Compound; Functional; Remark; ρ (insulator) [g/cc]; ion-clamped dielectric constant of the insulator
amorphous Si0.8Ta0.2O1.8N0.2/4H-SiC gate stack; r2SCAN meta-GGA; a learned potential made the glass; 3.296; 2.526
amorphous GaScO3 on GaN; r2SCAN meta-GGA; a learned potential made the glass; 4.234; 3.668
amorphous Si0.9P0.1O2.05/4H-SiC gate stack; r2SCAN meta-GGA; a learned potential made the glass; 2.261; 2.149
amorphous Al0.7Zr0.3O1.2N0.3/4H-SiC gate stack; r2SCAN meta-GGA; a learned potential made the glass; 3.787; 3.675